First-principles data

AgAlSeS (I2_12_12_1); r²SCAN (remark: signs depend on the cell's orientation); e14 coefficient: -0.28 C/m²; e25 coefficient: -0.41 C/m²; e36 coefficient: -0.13 C/m²
InAl3Sb4 (P-43m), substitutional platinum impurity at the aluminum site; r2SCAN+rVV10, against HSE06's band edges; position of the defect's donor level below E_CBM: 1.11 eV; acceptor charge transition level referenced to the VBM: 0.74 eV; depth ΔE of the deepest defect level from the closer of E_c and E_v: 0.74 eV
Hf2InC MAX phase; r²SCAN; DOS(E_F): 0.23 per eV per atom
Eu2SF2 (P-3m1); r²SCAN; nearest-neighbour bond length d(Eu–F): 2.49 angstrom; nearest-neighbour bond length d(Eu–S): 2.94 angstrom
MgCu2SiSSe3 (Cm); MACE-MPA-0 (machine-learned potential); formation energy from the elements: -0.58 eV/atom
Pr3Ru2Ge2 (Pbcm); r²SCAN; DOS(E_F): 0.36 per eV per atom
scheelite LiYF4; r²SCAN; single-crystal elastic constant C16: 12.7 GPa
W23Si44Bi8As2 (C2/m); r²SCAN; formation energy from the elements: -0.23 eV/atom